Q: What does DFT-r2SCAN give for LaCu2Ga2 (P4/nmm)?
A: The unit cell volume (10 atoms) is 183.2 Å³ and the volume per atom is 18.32 Å³.

Task: estimate the DFT-r2SCAN result for hexagonal niobium(II) sulfide (NbS) (P-6m2, no. 187).
Answer: unit cell volume 31.20 Å³ and number of formula units Z 1

Q: What does SevenNet-0+D3(BJ) (machine-learned potential) give for tetragonal YGaAlN3 (I4mm, no. 107)?
A: The conventional cell volume is 134.9 Å³ and the number of formula units Z is 2.

Q: What does DFT-r2SCAN give for tetragonal CaFe2P2 (I4/mmm, no. 139)?
A: The cell volume (Z = 2) is 160.4 Å³.

Task: estimate the DFT-r2SCAN result for monoclinic Al7GaP3As4Sb (Pm, no. 6).
Answer: volume of the conventional unit cell 363.1 Å³ and number of formula units Z 1

Task: estimate the PET-OMAD-S (machine-learned potential) result for Mn2B (I4/mcm).
Answer: conventional cell volume 101.9 Å³ and number of formula units Z 4

Task: estimate the DFT-r2SCAN result for CuHg2InS4 (I-4).
Answer: volume of the unit cell 376.2 Å³ and number of atoms in the cell 16

Q: What does DFT-r2SCAN give for BiVH6 (R-3) (remark: doubtful)?
A: The unit-cell volume (hexagonal axes) is 270.4 Å³ and the number of atoms in the cell is 24.

Task: estimate the GFN1-xTB (tight binding) result for trigonal GeSi2 (P3m1, no. 156).
Answer: cell volume V 136.4 Å³, number of formula units Z 2 and volume per atom 22.73 Å³

Q: What does DFT-r2SCAN give for MnRhZn6 (Fm-3m)?
A: The conventional cell volume (32 atoms) is 434.6 Å³.

Task: estimate the MACE-MPA-0 (machine-learned potential) result for tetragonal CuAuSn (I4/mmm, no. 139).
Answer: unit cell volume (Z = 4) 226.5 Å³

Task: estimate the PET-OMAD-S (machine-learned potential) result for rock-salt BaO (Fm-3m).
Answer: volume of the unit cell 167.3 Å³ and number of atoms in the cell 8

Task: estimate the HSE06+D3 result for rhombohedral CB4Cl6O (R3m, no. 160).
Answer: volume of the conventional unit cell (hexagonal axes, Z = 3) 828.6 Å³

Task: estimate the DFT-HSE06 result for orthorhombic Ag4Cl2IBr (Fmm2, no. 42).
Answer: volume of the unit cell 977.9 Å³ and number of formula units Z 4

Q: What does DFT-PBE give for orthorhombic Mg3CrAu10Hg2 (Pmm2, no. 25)?
A: The unit cell volume is 291.0 Å³ and the number of formula units Z is 1.

Q: What does vdW-DF2 give for InB7N8 (Amm2)?
A: The conventional cell volume is 349.2 Å³ and the number of formula units Z is 2.

Q: What does PET-OMat-S (machine-learned potential) give for Zn2SSe (P3m1)?
A: The conventional cell volume is 262.7 Å³, the number of atoms in the cell is 12 and the volume per atom is 21.89 Å³.

Q: What does DFT-PBEsol give for rhombohedral Sc2RuCo3 (R-3m, no. 166)?
A: The unit cell volume (hexagonal axes, Z = 3) is 245.5 Å³.

Q: What does r²SCAN+rVV10 give for SrCdGeS4 (Ama2)?
A: The cell volume V is 679.6 Å³ and the number of atoms in the cell is 28.

Task: estimate the DFT-PBE result for rhombohedral BaAg2Ga (R-3m, no. 166).
Answer: unit-cell volume (hexagonal axes, Z = 3) 328.4 Å³

Task: estimate the DFT-r2SCAN result for tetragonal Pd4Au3Ge (I4/mmm, no. 139).
Answer: unit cell volume (Z = 2) 254.2 Å³

Task: estimate the PET-OMAD-S (machine-learned potential) result for orthorhombic nickel trialuminide (NiAl3) (Pmmm, no. 47).
Answer: conventional cell volume 55.03 Å³ and number of formula units Z 1

Task: estimate the DFT-r2SCAN result for tetragonal WPd4 (I4/m, no. 87).
Answer: unit cell volume (10 atoms) 148.0 Å³

Q: What does AM05 give for hexagonal Hf2BiN (P63/mmc, no. 194)?
A: The cell volume is 136.9 Å³, the number of atoms in the cell is 8 and the volume per atom is 17.11 Å³.

Q: What does DFT-PBEsol give for tetragonal TaNbO5 (I4mm, no. 107)?
A: The volume of the conventional unit cell is 263.4 Å³ and the number of atoms in the cell is 14.

Task: estimate the DFT-r2SCAN result for Hf3BeB5 (P-62m).
Answer: conventional cell volume (9 atoms) 92.52 Å³

Q: What does DFT (LDA) give for cubic perovskite lead(II) titanate?
A: The cell volume V (5 atoms) is 58.59 Å³.

Q: What does DFT-PBEsol give for tetragonal Zr8CoNi3 (P422, no. 89)?
A: The conventional cell volume is 211.9 Å³ and the number of atoms in the cell is 12.

Task: estimate the DFT-PBEsol result for monoclinic Na2YSbTe4 (P2/m, no. 10).
Answer: conventional cell volume (8 atoms) 246.7 Å³

Q: What does r²SCAN+rVV10 give for NiNbTe2 (Pmna)?
A: The conventional cell volume is 364.3 Å³ and the number of formula units Z is 4.

Q: What does DFT-PBEsol give for Ni4GaGe (Pmn21)?
A: The cell volume V is 136.2 Å³ and the number of atoms in the cell is 12.

Task: estimate the DFT-HSE06 result for Mn2Fe (C2/c).
Answer: unit cell volume 119.9 Å³ and number of formula units Z 4